First-principles data

According to r²SCAN+rVV10, monoclinic Rb$_6$IBr$_5$ (C2/m, No. 12) has a hole mass (at 3° from the normal to the ab plane) of 7.6 m_e, a hole mass (at 3° from a) of 10 m_e and a hole mass (along b) of 12 m_e.
According to DFT-r2SCAN, orthorhombic Ga$_2$TiO$_5$ (Cmcm, No. 63) has a hole mass (along c) of 1.1 m_e, a hole mass (along a) of 1.3 m_e and a hole mass (along b) of 3.2 m_e.
According to r²SCAN+rVV10, triclinic C$_2$H$_{18}$N$_8$O$_8$P$_2$ (P$\bar{1}$, No. 2) has a hole mass (at 4° from b) of 1.8 m_e and a hole mass (at 5° from a) of 3.2 m_e.
At the r²SCAN+rVV10 level, triclinic C$_{12}$H$_{16}$NiO$_2$S$_8$ (P$\bar{1}$, No. 2) shows a hole mass (at 3° from [101]) of 0.78 m_e, a hole mass (at 17° from [10−1]) of 15 m_e and a hole mass (at 13° from the normal to the ac plane) of 30 m_e.
According to DFT-r2SCAN, orthorhombic LaScO$_2$Se (Cmcm, No. 63) has a hole mass (along a) of 0.54 m_e, a hole mass (along c) of 0.57 m_e and a hole mass (along b) of 2.7 m_e.
According to r²SCAN+rVV10, orthorhombic Cs$_2$Pd$_3$Po$_4$ (Fmmm, No. 69) has a hole mass (along b) of 0.41 m_e, a hole mass (along a) of 0.47 m_e and a hole mass (along c) of 1.8 m_e.
At the DFT-r2SCAN level, rhombohedral KAgB$_2$Cl$_8$ (R$\bar{3}$, No. 148) shows a hole mass (in the ab plane) of 2.9 m_e and a hole mass (along c) of 47 m_e.
According to DFT-r2SCAN, Ba(N3)Cl (P21/m) has a hole mass (at 10° from a) of 3.9 m_e, a hole mass (along b) of 13 m_e and a hole mass (at 10° from the normal to the ab plane) of 20 m_e.